Crystal; Space group; Method; Result
RbAgBi2Se4; R-3m; r2SCAN+rVV10; "volume of the unit cell (hexagonal axes) 669.1 Å³; number of formula units Z 3"
Cu3Au-type AuAg₃; -; PBEsol; unit-cell volume (Z = 1) 66.67 Å³
trigonal TaNbSe₂Te₂; P3m1; r2SCAN+D3(BJ); volume of the conventional unit cell (6 atoms) 148.4 Å³
tetragonal Mg₂Ti₃Ag; P4/mmm; PET-OMat-S (machine-learned potential); "cell volume V 110.5 Å³; number of atoms in the cell 6"
rhombohedral LuGaF₆; R-3; r2SCAN; "conventional cell volume (hexagonal axes, 24 atoms) 347.3 Å³; volume per atom 14.47 Å³"
rhombohedral Ba₂Ag₂I; R-3m; r2SCAN+rVV10; "unit cell volume (hexagonal axes, Z = 3) 539.9 Å³; volume per atom 35.99 Å³"
orthorhombic La₂MgFe₂; Cmmm; r2SCAN; "unit cell volume (10 atoms) 252.5 Å³; volume per atom 25.25 Å³"
tetragonal Sc₂FeAlC; P4/mmm; r2SCAN; unit cell volume (5 atoms) 77.65 Å³